Computed values

r2SCAN run on AcAu3Ge (I4mm), (112) surface (remark: on the Ge side of (112), with the saddle 0.32 eV below the gas) finished: barrier to splitting gaseous H2O in r2SCAN = 0.00 eV
r2SCAN run on Gd2Al3 (Fdd2), (331) surface (remark: on the second side of (331), with the saddle 0.81 eV below the gas) finished: barrier to splitting gaseous H2O in r2SCAN = 0.00 eV